cubic HfAg3NaS4 (space group P-43m), Mg-for-Na substitution (MgNa), 1 in 4; HSE06 hybrid DFT (remark: doubtful: it includes the strain energy of another functional's geometry); substitution energy E_sub: 2.2 eV
monoclinic Ni5Fe3Mn4 (space group Cm), Al-for-Ni substitution (AlNi) (site 5 of 5), 1 in 15; DFT (PBEsol) (remark: not the ground state; doubtful: the cells may be in different spin or electronic states, so their differences needn't come from the stated change); substitution energy E_sub: -1.6 eV
Cu2HgGeS2Se2 (space group C2), I substituting for Se, 1 in 8; optB88-vdW (remark: doubtful: it includes the strain energy of another functional's geometry); substitution energy E_sub: 0.4 eV
trirutile Bi2MgO6, P-for-Bi substitution (PBi), 1 in 8; HSE06 hybrid DFT (remark: doubtful: it includes the strain energy of another functional's geometry); substitution energy E_sub: -2.8 eV
rhombohedral MoCs3O3F3 (space group R3), Nb-for-Mo substitution (NbMo), 1 in 4; HSE06 hybrid DFT; substitution energy E_sub: 0.0 eV
trigonal MnCaF6 (space group P312), La-for-Ca substitution (LaCa), 1 in 6; vdW-DF (remark: doubtful: it includes the strain energy of another functional's geometry); substitution energy E_sub: -1.6 eV
rhombohedral CrRbC2O6 (space group R-3), B-for-C substitution (BC), 1 in 8; DFT (PBEsol); substitution energy E_sub: -1.9 eV
cubic Ir2Sc2O7 (space group Fd-3m), Cr-for-Ir substitution (CrIr), 1 in 8; DFT (PBEsol) (remark: doubtful); substitution energy E_sub: -3.3 eV
cubic NbRb2Cl6 (space group Fm-3m), vanadium-for-Nb substitution, 1 in 4; r2SCAN+D3(BJ) (remark: doubtful: the run may have ended in a false, metastable or unconverged electronic or spin state); substitution energy E_sub: -1.0 eV
orthorhombic Sn3Ag7Au2 (space group Amm2), Ga-for-Sn substitution (GaSn) (next to 6 Ag and 6 Sn), 1 in 9; HSE06 hybrid DFT (remark: doubtful); substitution energy E_sub: -0.4 eV
Nb6SnS8 (space group P-3), O substituting for S (6-fold site), 1 in 16; MACE-MPA-0 (machine-learned potential); substitution energy E_sub: -0.7 eV
FeSi2 (space group P4/mmm), Re substituting for Si, 1 in 16; r2SCAN meta-GGA; substitution energy E_sub: 1.9 eV
rhombohedral Cs3SbTe3 (space group R3m), Pb-for-Sb substitution (PbSb), 1 in 4; DFT (PBEsol); substitution energy E_sub: 0.5 eV
rhombohedral Al2In6P7Sb (space group R3m), Sn-for-In substitution (SnIn) (site 2 of 6), 1 in 18; r2SCAN meta-GGA; substitution energy E_sub: 1.6 eV
trigonal MoTaSe2Te2 (space group P3m1), As-for-Te substitution (AsTe) (site 1 of 4), 1 in 12; rVV10; substitution energy E_sub: 0.7 eV
cubic V3Zr3C (space group Fd-3m), B-for-C substitution (B_C), 1 in 4; r2SCAN-L (remark: doubtful: it includes the strain energy of another functional's geometry); substitution energy E_sub: 1.2 eV
trigonal SnHf2Pb3O9 (space group P3m1), Au-for-Pb substitution (AuPb) (site 3 of 3), 1 in 9; PET-OMat-S (machine-learned potential); substitution energy E_sub: 3.9 eV
La3Co2Ge4 (space group C2/m), Si substituting for Ge (3-fold site), 1 in 12; DFT (PBEsol); substitution energy E_sub: -0.1 eV
tetragonal AuNi4La2Sb3 (space group P-4m2), Ag-for-Au substitution (AgAu), 1 in 4; WC (remark: doubtful: it includes the strain energy of another functional's geometry); substitution energy E_sub: 0.4 eV
orthorhombic LaGaO3 (space group Pnma), Er substituting for La, 1 in 8; DFT (PBEsol) (remark: doubtful); substitution energy E_sub: 0.7 eV
rhombohedral PdLi2TeO6 (space group R3), As-for-Te substitution (AsTe), 1 in 4; DFT-LDA (remark: doubtful: it includes the strain energy of another functional's geometry); substitution energy E_sub: 0.5 eV
orthorhombic WHfSi (space group Pnma), Ir-for-W substitution (IrW), 1 in 8; DFT-LDA (remark: doubtful: it includes the strain energy of another functional's geometry); substitution energy E_sub: -0.2 eV
Ti5Sn3 (space group P63/mcm), K substituting for Ti (15-fold site), 1 in 20; HSE06 hybrid DFT; substitution energy E_sub: 3.4 eV
normal spinel Al2MgO4, Bi-for-Mg substitution (BiMg), 1 in 8; HSE06 hybrid DFT (remark: doubtful: it includes the strain energy of another functional's geometry); substitution energy E_sub: 9.5 eV
Sr3Ga2Sn3 (space group P21/m), Ge substituting for Sn (9-fold site), 1 in 12; DFT (PBEsol); substitution energy E_sub: 0.2 eV
tetragonal Al7AgCa2 (space group P-4m2), Cd-for-Ag substitution (CdAg), 1 in 4; MACE-MPA-0 (machine-learned potential); substitution energy E_sub: 0.3 eV
hexagonal GaMg2 (space group P-62m), Ca-for-Mg substitution (CaMg) (13-fold site), 1 in 18; TM (remark: doubtful: it includes the strain energy of another functional's geometry); substitution energy E_sub: -0.5 eV
HfSnTe4 (space group P3m1), In substituting for Sn, 1 in 4; r2SCAN+D3(BJ); substitution energy E_sub: -0.2 eV
rhombohedral Zn2KBO3Br2 (space group R32), S-for-O substitution (SO), 1 in 12; r2SCAN+D3(BJ) (remark: doubtful: it includes the strain energy of another functional's geometry); substitution energy E_sub: 2.8 eV
tetragonal Hg5Cd2Te7 (space group I-4m2), Zn-for-Hg substitution (ZnHg) (site 1 of 3), 1 in 10; r2SCAN+SOC (remark: doubtful: it includes the strain energy of another functional's geometry); substitution energy E_sub: -0.6 eV
high-pressure clinoenstatite (MgSiO3) (space group C2/c), Sb-for-Si substitution (SbSi), 1 in 12; r2SCAN meta-GGA; substitution energy E_sub: 6.9 eV
orthorhombic In4NPAs2 (space group Pmm2), Si-for-P substitution (SiP), 1 in 4; HSE06 hybrid DFT (remark: doubtful: it includes the strain energy of another functional's geometry); substitution energy E_sub: 2.0 eV